{"compound": "Hf2TiS3", "space_group": "P-62c", "method": "PBEsol+DMFT", "highest long-lived on-site d-electron moment in the paramagnetic (PM) phase [μ_B]": 0.000, "maximum equal-time d-shell moment [μ_B]": 1.570, "quasiparticle mass enhancement": 1.081}